Computed values

PBEsol run on ordered Cd0.25Hg0.75SnS [Cm] finished: modulus of rigidity (Hill average) = 9.29 GPa, Hill-averaged Young's modulus = 25.20 GPa, ω_max(Γ) of the simulation cell = 238.0 cm^-1, energy of mixing ΔE_mix (reference states: HgSnS and CdSnS, both in space group P21/m) = 1.105 meV/atom, Poisson's ratio (Hill) = 0.356, speed of sound (longitudinal, polycrystalline) = 2.402 km s⁻¹
the study of a defect (r²SCAN, along one configuration coordinate) run on NaLi2AlS3 [Pnma], phosphorus substitutional on sulfur finished: acceptor-related photoluminescence bandwidth (room temperature) = 0.50 eV, defect electron-phonon coupling strength (Huang-Rhys S) = 16.2
PBEsol+DMFT at 600 K with a fixed double counting run on Ti2Fe3P [P63/mmc], double counting: fixed, bands: pbesol, kelvin: 600 finished: magnetic-ion contribution to the states at the poorer edge of the DMFT gap (0 if there is no gap or a wide band sets it) = 0.00 %
r2SCAN run on dipotassium pentafluoroaluminate (K2AlF5) [P4/mmm] finished: clamped-ion dielectric permittivity ε(∞) = 1.81, ε0 − ε∞ = 3.39, n = 1.34, birefringence magnitude = 0.023, below-gap reflectance = 0.022, electronic polarizability volume = 6.51 Å³ per formula unit
r2SCAN run on perovskite caesium cadmium fluoride (110), terminated by half a layer of F over CsCdF finished: position of filled surface states above the valence band edge = 0.19 eV, azimuthally averaged tensile surface stress = 0.1 N/m
r2SCAN run on K3AuSn4 [Pmmn] finished: average volume per atom = 37.1 Å^3/atom
SG4 run on ZrPdSi2 [R-3m] finished: resistivity–mean free path product in the basal plane = 22.29 10⁻¹⁶ Ω m², c-axis resistivity scaling figure of merit (ρ0λ) = 18.74 10⁻¹⁶ Ω m²
r2SCAN run on Rh2AuGa [P4/mmm] finished: average atomic basin volume of rhodium from Bader analysis = 15.4 Å3, average atomic basin volume of gold from Bader analysis = 17.6 Å3, average atomic basin volume of gallium from Bader analysis = 10.2 Å3
r2SCAN run on monostrontium ruthenate (SrRuO3) [C2221] (remark: with most of the surface rearranged) finished: Wulff-shape surface energy Σγ_hkl A_hkl/ΣA_hkl = 1.07 J/m^2, proportion of the equilibrium particle surface occupied by the dominant facet type = 27 %, flatness of the Wulff construction = 1.1, equilibrium crystal shape (ECS) elongation = 1.24, sphericity Ψ of the equilibrium particle shape = 0.94, nanoparticle formation energy (size 5 nm) = -1.916 eV per atom
PBEsol run on Sc5Co2In4 [Pbam] finished: ΔHf = -0.50 eV per atom
r2SCAN run on TaRuSb [F-43m] finished: Ta root mean square displacement (1D RMSD) at 0 K = 0.027 Å, Ru root mean square displacement (1D RMSD) at 0 K = 0.031 Å, Sb root mean square displacement (1D RMSD) at 0 K = 0.031 Å
r²SCAN+rVV10 run on MnSbSe2 [P21/m] finished: calculated energy band gap = 0.00 eV
r2SCAN run on Ca2PtBi3 [R32] (remark: doubtful: this method may have relaxed the cell to another structure than the given one) finished: average volume per atom = 31.4 Å^3/atom
r2SCAN run on TaRu2Pt [P4/mmm] finished: ωp = 5.82 eV, RMS Fermi velocity = 5.25 ×10⁵ m/s, ρ0 × λ = 8.40 ×10⁻¹⁶ Ω m², min. plasma freq. = 5.13 eV, ωp,max = 6.14 eV, resistivity scaling figure of merit ρλ for the best axis = 7.68 ×10⁻¹⁶ Ω m²
HSE06+D3(BJ) run on Hf3SeTe5 [P3m1] finished: calculated energy band gap = 0.00 eV
r2SCAN run on Ti5Rh6Au [Immm] finished: perceptual lightness L* = 77, CIE a* = 0.00, yellowness (b*) = -3, C* value in CIELAB color space = 3